[r²SCAN shifted to the HSE06 gap] sodium tetrathioarsenate in P-42₁c, tetragonal: refractive index at 589 nm (across c) = 2.19, refractive index at 589 nm (along c) = 2.17
[r²SCAN] Cu2SnSiO6 in Pmm2, +0.75% shear strain between [100] and [010] (remark: not the ground state; doubtful: it relaxed to a cell whose proportions differ from the given one's by over 8%): lowest optical phonon at the zone centre (negative if imaginary) = 29.54 cm⁻¹
[r²SCAN and r²SCAN+rVV10] HgZn₂Te₃ in Cc, monoclinic (remark: signs depend on the cell's orientation): Pockels coefficient (r42) = 4.11 pm/V, Pockels coefficient (r13) = 4.02 pm/V, Pockels coefficient (r53) = -0.49 pm/V, Pockels coefficient (r31) = 0.49 pm/V
[r²SCAN] Ca2LaIrO6 in P21/c: states at the Fermi level per eV per atom of its element (Ca 3d) = 0.007, states at the Fermi level per eV per atom of its element (La 5d) = 0.018, states at the Fermi level per eV per atom of its element (La 4f) = 0.007, states at the Fermi level per eV per atom of its element (Ir 5d) = 0.34, states at the Fermi level per eV per atom of its element (O 2p) = 0.038
[LDA] thallous chloride(001) surface in Fm-3m, cubic, 12.7 Å thick layer (remark: doubtful: it includes the strain energy of another functional's geometry): surface energy = 0.13 J/m2
[DD-RSH-CAM] 8H-zinc(II) sulfide in P6₃mc, hexagonal, +1.6% (11-20) biaxial strain, out-of-plane dimension fixed: calculated band gap = 3.85 eV; vs experimental value: unstrained ZnS (8H, P63mc): band gap 3.83 eV
[r²SCAN] K₂NaCuF₆ elpasolite: formation energy = -2.60 eV/atom
[HSE] Cd₄BeS₅ in I-4m2, tetragonal: calculated smallest direct gap = 2.475 eV
[r²SCAN + SOC] thulium(III) hydride in P-3c1, trigonal, electron transport (remark: The undoped crystal's own electrons and holes change the coefficient by 10 μV/K or more up to 10¹⁹ per cm³ at 300 K, up to 10²⁰ at 600 K and up to 10²⁰ at 900 K, and the second set's often at heavier doping and lower temperature too. Those values, of which some even have their sign reversed, hang on the gap, and on giving electrons and holes the same relaxation time. r2SCAN can close a real gap. In the DFT code and without spin-orbit coupling, HSE06 gives these bands a gap of 0.12 eV): Seebeck coefficient at 300 K (doping 1e+18 per cm³) = 3 μV/K, Seebeck coefficient at 300 K (doping 1e+19 per cm³) = -13 μV/K, Seebeck coefficient at 300 K (doping 1e+20 per cm³) = -49 μV/K
[r²SCAN+D4] Cu₃SbTe₄ in P-43m, cubic: volume = 27.5 Å³/atom
[r²SCAN] Ca₆Mg₂In in P-3m1, trigonal: states at the Fermi level per eV per atom of its element (Ca 3d) = 0.90, states at the Fermi level per eV per atom of its element (In 5s) = 0.022, states at the Fermi level per eV per atom of its element (In 5p) = 0.54
[GGA-PBEsol] BaMgCoGa₂ in P4/mmm, tetragonal: bulk modulus = 65 GPa
[PET-MAD-S 1.6 (machine-learned potential)] anhydrous magnesium chloride, 2D sheet, ε_biax = +0.5% in plane: energy relative to the unstrained cell = 0.309 meV/atom, mean in-plane stress, positive in tension = 0.255 N/m
[r²SCAN] ScAgAl in P-6m2, hexagonal: interband ε2 (3 eV) = 9.4, interband ε2 (5 eV) = 10
[r²SCAN] Cr₄AlB₆ MAB phase(001) surface, a half-occupied layer of Cr termination above AlB₆: mean surface energy = 3.01 J/m², mean tensile surface stress averaged over directions = 0.6 N/m
[r²SCAN] Y₂PtS in R-3m, rhombohedral: cohesive energy with spin-orbit coupling = 5.77 eV/atom
[r²SCAN] Ca₃AgIn₃Sn₂ in P-62m, hexagonal: electrons per atom (filled shells, Sn 5s) = 1.5, band centre from the Fermi level (filled shells, Sn 5s) = -7.44 eV, electrons per atom (filled shells, Sn 5p) = 3.5, band centre from the Fermi level (filled shells, Sn 5p) = -2.19 eV
[r²SCAN+rVV10 with HSE06 band edges] Y₂MgSe₄ in Fd-3m, cubic, yttrium-on-magnesium antisite defect (Y_{Mg}): transition level above valence band (+1/0) = 2.13 eV, transition level below conduction band (+1/0) = 0.04 eV
[r²SCAN] SbAs₃S₄Te₂ in Cm, monoclinic, at the lattice parameters of SbGa₃S₄Te₂: mean electron effective mass = 0.56 m_e
[r²SCAN+rVV10] Y10Os2Br15 in P-1, 189Os Mössbauer spectrum: isomer shift against a source of ¹⁸⁹Ir (Os) = -2.77 mm/s
[r²SCAN] Ni2RhPdSi2 in P4mm: interband ε2 (3 eV) = 15, interband ε2 (5 eV) = 9.2
[r²SCAN] Eu3GdO4Cl4 in Pmm2: magnetisation = 1.37 T
[r²SCAN+rVV10] diyttrium tritelluride in P2₁/m, monoclinic: electrons per atom (filled shells, Y 4d) = 1.8, electrons per atom (filled shells, Te 5s) = 1.7, band centre from the valence band top (filled shells, Te 5s) = -10.38 eV, electrons per atom (filled shells, Te 5p) = 4.6, band centre from the valence band top (filled shells, Te 5p) = -1.94 eV
[HSE] Nd3InS6 in Pnnm (remark: 4f levels left out): calculated least direct gap = 1.70 eV